Calculated properties

r2SCAN run on V4Cr3Fe (No. 123) finished: Vzz at the V nucleus = 0.23 ×10²¹ V/m², vanadium electric field gradient (EFG) asymmetry parameter = 0.98, magnitude of the V quadrupole coupling constant = 0.290 MHz, highest ν_NQR(V) = 0.056 MHz, Vzz at the Fe nucleus = 0.22 ×10²¹ V/m², iron electric field gradient (EFG) asymmetry parameter = 0.00
HSE06 run on TiMo5 (No. 65) finished: average volume per atom = 15 A^3/atom
HSE06 run on Li4Ta3NbO12 (No. 146), N dopant on an O site (NO), Wyckoff site 9b, x = 0.05, y = 0.34, z = 0.61 finished: triple donor level (3+/2+) above Ev = 1.83 eV, triple donor level (3+/2+) below Ec = 3.36 eV
r2SCAN run on Nb2Co2Ni (No. 71) finished: Vzz at the Nb nucleus = -1.78 ×10²¹ V/m², niobium electric field gradient (EFG) asymmetry parameter = 0.28, magnitude of the Nb quadrupole coupling constant = 13.8 MHz, highest ν_NQR(Nb) = 2.28 MHz, Vzz at the Co nucleus = -0.90 ×10²¹ V/m², cobalt electric field gradient (EFG) asymmetry parameter = 0.75
r2SCAN run on BaCu2Si2 (No. 63) finished: plasma frequency = 4.25 eV, √⟨v_F²⟩ = 6.06 ×10⁵ m/s, product of electrical resistivity ρ and carrier mean free path λ = 17.3 ×10⁻¹⁶ Ω m², ωp,min = 3.05 eV, Drude plasma energy (maximum over directions) = 5.21 eV, best-axis ρλ = 12.4 ×10⁻¹⁶ Ω m²
r2SCAN run on EuZn2Ge2 (No. 129) finished: resistivity–mean free path product along the worst axis = 303 ×10⁻¹⁶ Ω m²
r²SCAN+rVV10 run on UH12C8O6 (No. 2) finished: highest phonon frequency ω_max = 3096 cm⁻¹, zone-center wavenumber νLO of the highest longitudinal mode = 3096 cm⁻¹, average phonon frequency = 1108 cm⁻¹, θD (from mean phonon frequency) = 2126 K, largest gap in the vibrational density of states (VDOS) = 1409 cm⁻¹, E_ZPE = 206.1 meV per atom
PET-OMAD-S (machine-learned potential) run on Ca2MgSbAs (No. 36) finished: bulk elastic modulus = 41 GPa
r²SCAN+rVV10 run on Sr3In2Bi4 (No. 58) finished: N(EF) including spin-orbit coupling = 0.09 per eV per atom
r2SCAN run on Mg5In (No. 8) finished: ε2^inter(3 eV) = 3.1, ε2^inter(5 eV) = 0.61
AM05 run on Fe12Co3Ni (Pm-3m) (remark: doubtful: it includes the strain energy of another functional's geometry) finished: heat of formation = 0.0 eV atom⁻¹
r2SCAN run on CdPd3O4 (Pm-3n) finished: cadmium 4d density of states at the Fermi energy per eV per cadmium atom = 0.00, palladium 4d density of states at the Fermi energy per eV per palladium atom = 0.28, oxygen 2p density of states at the Fermi energy per eV per oxygen atom = 0.051